When Pb5HgS6 (#12) (+0.8% biaxial strain in the (001) plane) is calculated with HSE06 hybrid DFT, the longest center-to-vertex distance in the Pb coordination polyhedron is 3.177 angstrom and the (001) out-of-plane strain is -0.822 %.